The (11-20) surface of Na6MnO4 in P63mc (ending in Na (out of NaO) over O (out of NaO) and Na, from the bulk band edges) was studied in r²SCAN+U, where its surface electron affinity χ equals 0.85 eV.
Sr₂BiV₃O₁₁(1 0 1̄) surface in #2 (O termination above O, O, SrO, SrVO, BiVO₂ and V, from the bulk band edges) was studied in HSE06, where its surface electron affinity χ equals 3.47 eV.
MgZn₂Te₃(1 0 0) surface in #119 (film 10.9 angstroms in thickness) was studied in r²SCAN+D4, where its surface electron affinity χ equals 3.22 eV.
Within r2SCAN, Zn₄V₂O₉(0 0 1) surface in #4 (2 O (out of 3 O) termination above O, V, half a plane of V, O, ZnO, O (out of 3 O) and 2 O, from the bulk band edges) is found to have a surface electron affinity χ of 6.32 eV.
Na₃AlS₃(1 0 2̄) surface in #14 (Na termination above Na, from the bulk band edges) was studied in HSE06, where its surface electron affinity χ equals 0.94 eV.
Within r2SCAN, Cu₂ZnSnSeS₃(1 1 1̄) surface in #1 (S termination above CuZn, from the bulk band edges) is found to have a surface electron affinity χ of 5.25 eV.
Cs₂CuBrCl₆(1 0 0) surface in #139 (film 7.5 angstroms in thickness) was studied in HSE06, where its surface electron affinity χ equals 5.75 eV.
A sheet of Zr4SnSe10 was studied in r2SCAN, where its electron affinity χ equals 5.41 eV.
A (0 0 1) slab of lindbergite (MnC₂O₄·2H₂O) (2 O termination above CH₂, from the bulk band edges) was studied in HSE06, where its surface electron affinity χ equals 3.88 eV.
The (010) surface of Ga4AlAsSb4 in Cm (8.5 Å film) was studied in r2SCAN, where its surface electron affinity χ equals 3.92 eV.
La₆ZnGe₂S₁₄(112̄0) surface in #143 (La termination above LaS, from the bulk band edges) was studied in HSE06, where its surface electron affinity χ equals 1.98 eV.
Within r2SCAN, the (01-12) surface of ternary skutterudite Rh2Ge3Se3 in R-3 (ending in Ge over Ge2Se2, from the bulk band edges) is found to have a surface electron affinity χ of 3.92 eV.
Within r²SCAN+rVV10, BaCa₂Se₃(101̄1) surface in #164 (half a plane of Se termination above Ca, Se and Ba, from the bulk band edges) is found to have a surface electron affinity χ of 2.87 eV.
Within HSE06, the (102) surface of Ba2FeO3F in P4/nmm (ending in half a plane of O over Fe, half a plane of Ba, O, half a plane of O and F, from the bulk band edges) is found to have a surface electron affinity χ of 0.65 eV.
Ag₃PdF₇(1 1 0) surface in #8 (Ag termination above F, from the bulk band edges) was studied in HSE06, where its surface electron affinity χ equals 6.33 eV.
Within r2SCAN, the (10-11) surface of LaF3 in P63/mmc (ending in F over 2 F, from the bulk band edges) is found to have a surface electron affinity χ of 1.89 eV.
FrPbCO₃F(112̄0) surface in #187 (film 13.5 angstroms in thickness) was studied in r²SCAN+rVV10, where its surface electron affinity χ equals 1.84 eV.
Rb₂MnTe₂(0 1 0) surface in #72 (Rb termination above Te, from the bulk band edges) was studied in r²SCAN+rVV10, where its surface electron affinity χ equals 1.03 eV.
Zr₂Ru₃Sb₂(101̄1) surface in #160 (half a plane of Sb termination above Ru, Zr, Ru, Sb and Ru, from the bulk band edges) was studied in HSE06, where its surface electron affinity χ equals 2.87 eV.
Within HSE06, a (1 0 0) slab of galena (lead(II) sulfide) (PbS termination above PbS, from the bulk band edges) is found to have a surface electron affinity χ of 3.55 eV. In experiments on PbS (Fm-3m), the surface electron affinity is 4.6 eV (300 K).
Within HSE06, the (11-20) surface of HgCdTe2 in R3m (ending in HgCdTe2 over HgCdTe2, from the bulk band edges) is found to have a surface electron affinity χ of 4.84 eV.
Within LDA, ε-indium(III) sulfide(112̄0) surface (film 13.1 angstroms in thickness) is found to have a surface electron affinity χ of 5.97 eV.
Within r²SCAN+U, Sr₂Cr₃O₈(0 0 1) surface in #2 (Sr termination above 4 O, from the bulk band edges) is found to have a surface electron affinity χ of 1.36 eV.
A (1 0 0) slab of palladium(II) nitrate (Pd(NO₃)₂) in #14 (half a plane of O termination above O, from the bulk band edges) was studied in r²SCAN+rVV10, where its surface electron affinity χ equals 5.42 eV.
2H-silicon carbide(101̄0) surface in #186 (SiC termination above SiC, from the bulk band edges) was studied in r2SCAN, where its surface electron affinity χ equals 3.16 eV. When SiC (4H, P63mc) is measured, the surface electron affinity is 3.2 eV.
Within HSE06, the (110) surface of RbHgF2Br in P21/m (15.6 Å film) is found to have a surface electron affinity χ of 3.80 eV.
Within r²SCAN+rVV10, the (101) surface of BeSnSb2 in I-42d (ending in Sb over Be, from the bulk band edges) is found to have a surface electron affinity χ of 4.57 eV.
C₁₂H₈Cl₂FeN₄(0 1 0) surface in #14 (N termination above H, CH, N and C, from the bulk band edges) was studied in r²SCAN+rVV10, where its surface electron affinity χ equals 4.11 eV.
Ca₅Sn₂As₆(1 1 0) surface in #55 (Ca termination above As, Ca and SnAs₂, from the bulk band edges) was studied in r²SCAN+rVV10, where its surface electron affinity χ equals 1.71 eV.
The (011) surface of Hf2ZrN4 in Cmcm (ending in N over N, Hf, N, Zr and Hf, from the bulk band edges) was studied in r2SCAN, where its surface electron affinity χ equals 5.23 eV.
Within r2SCAN, Cu₂WO₅(4 0 1̄) surface in #12 (O (out of 5 O) termination above CuW₀.₅ (out of Cu₄W₂), 1.5 O (out of 5 O), 3.5 O (out of 5 O), Cu₃W₁.₅ (out of Cu₄W₂), 4 O (out of 5 O) and 5 O, from the bulk band edges) is found to have a surface electron affinity χ of 5.36 eV.
Within r2SCAN, Ca₅(BO₃)₃F(1 1 1̄) surface in #8 (Ca₂OF termination above O, from the bulk band edges) is found to have a surface electron affinity χ of 0.31 eV.